Computed values

- cubic BaRuZn<sub>3</sub> [Pm-3m], Mössbauer signal from 99Ru nuclei: DFT-r2SCAN Ru Mössbauer isomer shift with respect to ruthenium metal -0.31 mm/s, nuclear quadrupole coupling constant of ruthenium 0.00 mm/s
- tetragonal Ru<sub>2</sub>PdGa<sub>4</sub> [I4/mmm], Mössbauer signal from 99Ru nuclei: DFT-r2SCAN Ru Mössbauer isomer shift with respect to ruthenium metal -0.58 mm/s, nuclear quadrupole coupling constant of ruthenium 0.36 mm/s, electric field gradient V<sub>zz</sub> at Ru 4.60 ×10²¹ V/m², η<sub>Q</sub>(Ru) 0.65
- Rb2RuF8 [C2/m], 99Ru Mössbauer spectrum: DFT-r2SCAN Ru Mössbauer isomer shift with respect to ruthenium metal 0.08 mm/s, nuclear quadrupole coupling constant of ruthenium -0.23 mm/s, electric field gradient V<sub>zz</sub> at Ru -2.92 ×10²¹ V/m², η<sub>Q</sub>(Ru) 0.21
- orthorhombic MnRuSi [Pnma], Mössbauer signal from 99Ru nuclei: DFT-r2SCAN Ru Mössbauer isomer shift with respect to ruthenium metal -0.21 mm/s, nuclear quadrupole coupling constant of ruthenium 0.22 mm/s, electric field gradient V<sub>zz</sub> at Ru 2.88 ×10²¹ V/m², η<sub>Q</sub>(Ru) 0.71
- Sc2RuPt [Fm-3m], 99Ru Mössbauer spectrum: DFT-r2SCAN Ru Mössbauer isomer shift with respect to ruthenium metal -0.23 mm/s, nuclear quadrupole coupling constant of ruthenium 0.00 mm/s
- hexagonal ZrRu<sub>3</sub>B<sub>2</sub> [P6/mmm], Mössbauer signal from 99Ru nuclei: DFT-r2SCAN Ru Mössbauer isomer shift with respect to ruthenium metal -0.15 mm/s
- cubic ScZrRuCu [F-43m], Mössbauer signal from 99Ru nuclei: DFT-r2SCAN Ru Mössbauer isomer shift with respect to ruthenium metal 0.23 mm/s, nuclear quadrupole coupling constant of ruthenium 0.00 mm/s
- orthorhombic Ca<sub>4</sub>Ru [Ibam], Mössbauer signal from 99Ru nuclei: r²SCAN+rVV10 Ru Mössbauer isomer shift with respect to ruthenium metal -0.08 mm/s, nuclear quadrupole coupling constant of ruthenium -0.87 mm/s, electric field gradient V<sub>zz</sub> at Ru -11.2 ×10²¹ V/m², η<sub>Q</sub>(Ru) 0.01
- MgZrRuSn [F-43m], 99Ru Mössbauer spectrum: DFT-r2SCAN Ru Mössbauer isomer shift with respect to ruthenium metal -0.41 mm/s, nuclear quadrupole coupling constant of ruthenium 0.00 mm/s
- orthorhombic CuRuF<sub>7</sub> [Imma], Mössbauer signal from 99Ru nuclei: DFT-r2SCAN Ru Mössbauer isomer shift with respect to ruthenium metal 0.03 mm/s, nuclear quadrupole coupling constant of ruthenium -0.79 mm/s, electric field gradient V<sub>zz</sub> at Ru -10.2 ×10²¹ V/m², η<sub>Q</sub>(Ru) 0.11
- cubic Hf<sub>2</sub>RuRh [Fm-3m], Mössbauer signal from 99Ru nuclei: DFT-r2SCAN Ru Mössbauer isomer shift with respect to ruthenium metal 0.01 mm/s, nuclear quadrupole coupling constant of ruthenium 0.00 mm/s
- tetragonal Ni<sub>3</sub>RuAl<sub>4</sub> [P4/mmm], Mössbauer signal from 99Ru nuclei: DFT-r2SCAN Ru Mössbauer isomer shift with respect to ruthenium metal -0.38 mm/s, nuclear quadrupole coupling constant of ruthenium 0.45 mm/s, electric field gradient V<sub>zz</sub> at Ru 5.76 ×10²¹ V/m², η<sub>Q</sub>(Ru) 0.00